First-principles data

rev-vdW-DF2 gives Ba2ScO3 (Immm) a volume of the unit cell of 226.5 Å³ and a number of atoms in the cell of 12.
PET-OMat-S (machine-learned potential) predicts that Hf2N (P42/mnm, No. 136) has a volume of the unit cell (Z = 2) of 93.14 Å³.
HSE predicts that Ta3Hf2W3 (Immm, No. 71) has a volume of the unit cell (Z = 2) of 289.6 Å³ and a volume per atom of 18.10 Å³.
r²SCAN gives HfGe3O8 (P2, No. 3) a volume of the unit cell (12 atoms) of 118.5 Å³.
r²SCAN gives ZrTiB2 (Pmn21, No. 31) a volume of the unit cell of 96.96 Å³ and a number of formula units Z of 2.
r²SCAN gives Ti3MoGa2 (Cmmm, No. 65) a volume of the unit cell of 187.1 Å³ and a number of formula units Z of 2.
GGA-PBE predicts that KBeAs (P63/mmc) has a volume of the unit cell of 138.3 Å³ and a number of atoms in the cell of 6.
optB86b-vdW gives SrLa2ZrO6 (R3, No. 146) a volume of the unit cell (hexagonal axes, Z = 3) of 478.2 Å³.
GGA-PBE gives Hg2SeTe (P3m1, No. 156) a volume of the unit cell of 135.5 Å³ and a number of formula units Z of 1.
PET-OMat-S (machine-learned potential) gives SnGe2 (Pnnm, No. 58) (remark: doubtful: it relaxed to a cell whose proportions differ from the given one's by over 8%) a volume of the unit cell (6 atoms) of 146.8 Å³.
GGA-PBEsol gives VPt (P4/mmm) a volume of the unit cell (Z = 1) of 27.48 Å³.
r²SCAN gives Ag3Zn2Al2 (P-1, No. 2) a volume of the unit cell (Z = 1) of 111.4 Å³.
r²SCAN+D3(BJ) gives TaRhSi (Pnma, No. 62) a volume of the unit cell (12 atoms) of 171.6 Å³.
r²SCAN gives TiSi (Fm-3m) a volume of the unit cell of 132.0 Å³ and a number of formula units Z of 4.
DFT-LDA predicts that Ta2V3Cu (R-3m, No. 166) has a volume of the unit cell (hexagonal axes, 18 atoms) of 249.2 Å³.
HSE gives MnTiCl6 (R-3) a volume of the unit cell (hexagonal axes, Z = 3) of 557.9 Å³.
r²SCAN+rVV10 gives Cs6CaCl8 (R-3, No. 148) a volume of the unit cell (hexagonal axes, Z = 3) of 1654 Å³ and a volume per atom of 36.76 Å³.
optB88-vdW gives InB5P4As2 (P3m1) a volume of the unit cell (Z = 1) of 178.3 Å³.
WC predicts that Ba3SrGe2Te8 (Pm, No. 6) has a volume of the unit cell of 505.1 Å³ and a number of formula units Z of 1.
r²SCAN predicts that Y6RhS4 (Cmcm, No. 63) has a volume of the unit cell (44 atoms) of 998.8 Å³.
r²SCAN gives Rb2Sn2O3 (C2/m, No. 12) a volume of the unit cell (28 atoms) of 652.1 Å³.
r²SCAN gives W2Si (Ibam) a volume of the unit cell of 173.2 Å³, a number of formula units Z of 4 and a volume per atom of 14.43 Å³.
r²SCAN+D4 predicts that Sc2GeCl2 (R-3m, No. 166) has a volume of the unit cell (hexagonal axes, 15 atoms) of 338.9 Å³.
r²SCAN+U+rVV10 predicts that Cu2CoSbO5 (P-1, No. 2) has a volume of the unit cell (Z = 4) of 405.0 Å³.
DFT-LDA gives CaPd2Zn2 (I4/mmm, No. 139) a volume of the unit cell (10 atoms) of 174.8 Å³.
GGA-PBEsol predicts that ScHOSe (P21/m, No. 11) has a volume of the unit cell (8 atoms) of 111.8 Å³ and a volume per atom of 13.97 Å³.
optB88-vdW predicts that TlInF2 (Amm2) has a volume of the unit cell (Z = 2) of 180.4 Å³.
r²SCAN+rVV10 predicts that SrCuTeF (P4/nmm, No. 129) has a volume of the unit cell (8 atoms) of 162.3 Å³ and a volume per atom of 20.29 Å³.
GGA-PBEsol gives SrGaH5 (F-43m, No. 216) a volume of the unit cell (28 atoms) of 285.0 Å³.
HSE predicts that ZnCdCu4O6 (Pmm2, No. 25) has a volume of the unit cell of 132.9 Å³, a number of formula units Z of 1 and a volume per atom of 11.08 Å³.
GGA-PBEsol gives TiVSi4 (Amm2, No. 38) a volume of the unit cell (Z = 2) of 159.5 Å³ and a volume per atom of 13.29 Å³.
r²SCAN predicts that KY2CuS4 (Cmcm) has a volume of the unit cell of 728.0 Å³ and a number of formula units Z of 4.